Calculated properties

Task: estimate the DFT-r2SCAN result for GeLaNiSi (Cmcm).
Answer: interband imaginary permittivity ε″ at 0.5 eV 30, interband imaginary permittivity ε″ at 0.75 eV 21, interband imaginary permittivity ε″ at 1 eV 19, interband imaginary permittivity ε″ at 1.25 eV 19, interband imaginary permittivity ε″ at 1.5 eV 19 and interband imaginary permittivity ε″ at 2 eV 17

Task: estimate the DFT-r2SCAN result for Co4GaGeMn2 (R-3m).
Answer: interband imaginary permittivity ε″ at 0.5 eV 58, interband imaginary permittivity ε″ at 0.75 eV 22, interband imaginary permittivity ε″ at 1 eV 15, interband imaginary permittivity ε″ at 1.25 eV 13, interband imaginary permittivity ε″ at 1.5 eV 13 and interband imaginary permittivity ε″ at 2 eV 14

Task: estimate the DFT-r2SCAN result for AgYZn2 (Cmcm).
Answer: interband imaginary permittivity ε″ at 0.5 eV 81, interband imaginary permittivity ε″ at 0.75 eV 44, interband imaginary permittivity ε″ at 1 eV 32, interband imaginary permittivity ε″ at 1.25 eV 23, interband imaginary permittivity ε″ at 1.5 eV 19 and interband imaginary permittivity ε″ at 2 eV 12

Q: What does DFT-r2SCAN give for Al6Cu6Li (Immm)?
A: The interband imaginary permittivity ε″ at 0.5 eV is 89, the interband imaginary permittivity ε″ at 0.75 eV is 79, the interband imaginary permittivity ε″ at 1 eV is 58, the interband imaginary permittivity ε″ at 1.25 eV is 46, the interband imaginary permittivity ε″ at 1.5 eV is 31 and the interband imaginary permittivity ε″ at 2 eV is 19.

Task: estimate the DFT-r2SCAN result for PdSbSm (P6_3/mmc).
Answer: interband imaginary permittivity ε″ at 0.5 eV 2.9, interband imaginary permittivity ε″ at 0.75 eV 1.8, interband imaginary permittivity ε″ at 1 eV 8.1, interband imaginary permittivity ε″ at 1.25 eV 38, interband imaginary permittivity ε″ at 1.5 eV 23 and interband imaginary permittivity ε″ at 2 eV 20

Task: estimate the DFT-r2SCAN result for Al4Cu5Zn (P4/mmm).
Answer: interband imaginary permittivity ε″ at 0.5 eV 50, interband imaginary permittivity ε″ at 0.75 eV 30, interband imaginary permittivity ε″ at 1 eV 34, interband imaginary permittivity ε″ at 1.25 eV 43, interband imaginary permittivity ε″ at 1.5 eV 46 and interband imaginary permittivity ε″ at 2 eV 38

Q: What does DFT-r2SCAN give for ordered CsAlGe0.5Si0.5 (P4mm)?
A: The interband imaginary permittivity ε″ at 0.5 eV is 0.35, the interband imaginary permittivity ε″ at 0.75 eV is 1.8, the interband imaginary permittivity ε″ at 1 eV is 5.8, the interband imaginary permittivity ε″ at 1.25 eV is 5.3, the interband imaginary permittivity ε″ at 1.5 eV is 3.0 and the interband imaginary permittivity ε″ at 2 eV is 6.7.

Task: estimate the DFT-r2SCAN result for PdPt15Zn4 (P4/mmm).
Answer: interband imaginary permittivity ε″ at 3 eV 13 and interband imaginary permittivity ε″ at 5 eV 4.7

Task: estimate the r2SCAN+rVV10 result for Au2BaBiP (P2_1/m).
Answer: interband imaginary permittivity ε″ at 0.5 eV 24, interband imaginary permittivity ε″ at 0.75 eV 12, interband imaginary permittivity ε″ at 1 eV 8.7, interband imaginary permittivity ε″ at 1.25 eV 10, interband imaginary permittivity ε″ at 1.5 eV 12 and interband imaginary permittivity ε″ at 2 eV 15

Q: What does DFT-r2SCAN give for Mg2Rh3Sn2 (R-3m)?
A: The interband imaginary permittivity ε″ at 3 eV is 7.7 and the interband imaginary permittivity ε″ at 5 eV is 7.3.

Task: estimate the DFT-r2SCAN result for PRh3Sr3 (C2/m).
Answer: interband imaginary permittivity ε″ at 3 eV 10 and interband imaginary permittivity ε″ at 5 eV 4.3

Q: What does DFT-r2SCAN give for Ni2AlSi (P63/mmc)?
A: The interband imaginary permittivity ε″ at 3 eV is 11 and the interband imaginary permittivity ε″ at 5 eV is 9.6.

Q: What does DFT-r2SCAN give for LaMg3Sn2 (C2/m)?
A: The interband imaginary permittivity ε″ at 0.5 eV is 57, the interband imaginary permittivity ε″ at 0.75 eV is 41, the interband imaginary permittivity ε″ at 1 eV is 25, the interband imaginary permittivity ε″ at 1.25 eV is 23, the interband imaginary permittivity ε″ at 1.5 eV is 24 and the interband imaginary permittivity ε″ at 2 eV is 22.

Q: What does DFT-r2SCAN give for ordered Ta0.5Nb0.5Zn2 (F-43m)?
A: The interband imaginary permittivity ε″ at 3 eV is 16 and the interband imaginary permittivity ε″ at 5 eV is 7.4.

Q: What does DFT-r2SCAN give for CaLaSi4 (I-4m2)?
A: The interband imaginary permittivity ε″ at 3 eV is 15 and the interband imaginary permittivity ε″ at 5 eV is 8.6.

Q: What does DFT-r2SCAN give for IrMg8Pt2 (C2/m)?
A: The interband imaginary permittivity ε″ at 0.5 eV is 79, the interband imaginary permittivity ε″ at 0.75 eV is 41, the interband imaginary permittivity ε″ at 1 eV is 36, the interband imaginary permittivity ε″ at 1.25 eV is 33, the interband imaginary permittivity ε″ at 1.5 eV is 22 and the interband imaginary permittivity ε″ at 2 eV is 12.

Task: estimate the DFT-r2SCAN result for In3Ni5RhSn3 (Pmm2).
Answer: interband imaginary permittivity ε″ at 0.5 eV 35, interband imaginary permittivity ε″ at 0.75 eV 25, interband imaginary permittivity ε″ at 1 eV 28, interband imaginary permittivity ε″ at 1.25 eV 32, interband imaginary permittivity ε″ at 1.5 eV 24 and interband imaginary permittivity ε″ at 2 eV 12

Q: What does DFT-r2SCAN give for Al5Sr (P6/mmm)?
A: The interband imaginary permittivity ε″ at 3 eV is 12 and the interband imaginary permittivity ε″ at 5 eV is 2.9.

Task: estimate the DFT-r2SCAN result for Ge2LaNi4 (I4/mcm).
Answer: interband imaginary permittivity ε″ at 0.5 eV 53, interband imaginary permittivity ε″ at 0.75 eV 36, interband imaginary permittivity ε″ at 1 eV 28, interband imaginary permittivity ε″ at 1.25 eV 22, interband imaginary permittivity ε″ at 1.5 eV 22 and interband imaginary permittivity ε″ at 2 eV 16

Q: What does DFT-r2SCAN give for GaLaRhY (Amm2)?
A: The interband imaginary permittivity ε″ at 0.5 eV is 39, the interband imaginary permittivity ε″ at 0.75 eV is 27, the interband imaginary permittivity ε″ at 1 eV is 22, the interband imaginary permittivity ε″ at 1.25 eV is 32, the interband imaginary permittivity ε″ at 1.5 eV is 25 and the interband imaginary permittivity ε″ at 2 eV is 18.

Task: estimate the DFT-r2SCAN result for ordered Ba0.75Sr0.25Au (Im-3m).
Answer: interband imaginary permittivity ε″ at 3 eV 2.2 and interband imaginary permittivity ε″ at 5 eV 5.7

Task: estimate the DFT-r2SCAN result for CuMg3Y2 (P6_3/mmc).
Answer: interband imaginary permittivity ε″ at 0.5 eV 121, interband imaginary permittivity ε″ at 0.75 eV 56, interband imaginary permittivity ε″ at 1 eV 42, interband imaginary permittivity ε″ at 1.25 eV 21, interband imaginary permittivity ε″ at 1.5 eV 15 and interband imaginary permittivity ε″ at 2 eV 9.0

Q: What does DFT-r2SCAN give for ScZr2Ru5Si2 (P4/mbm)?
A: The interband imaginary permittivity ε″ at 0.5 eV is 41, the interband imaginary permittivity ε″ at 0.75 eV is 15, the interband imaginary permittivity ε″ at 1 eV is 17, the interband imaginary permittivity ε″ at 1.25 eV is 22, the interband imaginary permittivity ε″ at 1.5 eV is 27 and the interband imaginary permittivity ε″ at 2 eV is 25.

Task: estimate the DFT-r2SCAN result for ThCr2Si2-type Co2P2Sr (I4/mmm).
Answer: interband imaginary permittivity ε″ at 3 eV 5.7 and interband imaginary permittivity ε″ at 5 eV 8.0

Q: What does DFT-r2SCAN give for In5Rh (Pmma)?
A: The interband imaginary permittivity ε″ at 3 eV is 15 and the interband imaginary permittivity ε″ at 5 eV is 4.6.

Q: What does DFT-r2SCAN give for Ga2HfNi3 (P6_3/mmc)?
A: The interband imaginary permittivity ε″ at 3 eV is 12 and the interband imaginary permittivity ε″ at 5 eV is 8.1.

Q: What does DFT-r2SCAN give for InMg3Zn2 (P4/mmm)?
A: The interband imaginary permittivity ε″ at 0.5 eV is 84, the interband imaginary permittivity ε″ at 0.75 eV is 49, the interband imaginary permittivity ε″ at 1 eV is 43, the interband imaginary permittivity ε″ at 1.25 eV is 26, the interband imaginary permittivity ε″ at 1.5 eV is 15 and the interband imaginary permittivity ε″ at 2 eV is 15.

Q: What does DFT-r2SCAN give for FeTi8Zn3 (P4/mmm)?
A: The interband imaginary permittivity ε″ at 0.5 eV is 35, the interband imaginary permittivity ε″ at 0.75 eV is 27, the interband imaginary permittivity ε″ at 1 eV is 31, the interband imaginary permittivity ε″ at 1.25 eV is 26, the interband imaginary permittivity ε″ at 1.5 eV is 30 and the interband imaginary permittivity ε″ at 2 eV is 29.

Task: estimate the DFT-r2SCAN result for Cr3Mo2V (Cmmm).
Answer: interband imaginary permittivity ε″ at 3 eV 30 and interband imaginary permittivity ε″ at 5 eV 13

Task: estimate the DFT-r2SCAN result for Ga4Nb3Ti (Pmn2_1).
Answer: interband imaginary permittivity ε″ at 3 eV 16 and interband imaginary permittivity ε″ at 5 eV 11

Task: estimate the DFT-r2SCAN result for Mg5Ir2 (P63/mmc).
Answer: interband imaginary permittivity ε″ at 3 eV 12 and interband imaginary permittivity ε″ at 5 eV 4.6

Q: What does DFT-r2SCAN give for Cu2La2Mg3 (C2/m)?
A: The interband imaginary permittivity ε″ at 3 eV is 7.5 and the interband imaginary permittivity ε″ at 5 eV is 5.3.